First-principles data

Q: What does DFT (r2SCAN) give for tetragonal CaAu<sub>2</sub>InGa in P4/nmm, #129?
A: The energy above hull is 59 meV/atom, the cohesive energy is 3.38 eV/atom, the states at Fermi level is 0.39 per eV per atom, the unenhanced Sommerfeld coefficient is 4.65 mJ/(mol K²), the density is 9.27 g/cm³ and the formation energy with spin-orbit coupling is -0.559 eV/atom.

Q: What does DFT (r2SCAN) give for orthorhombic Mg<sub>3</sub>InAl in Pnma, #62?
A: The energy above hull is 35 meV/atom, the cohesive energy is 2.28 eV/atom, the states at Fermi level is 0.36 per eV per atom, the unenhanced Sommerfeld coefficient is 4.20 mJ/(mol K²) and the density is 3.40 g/cm³.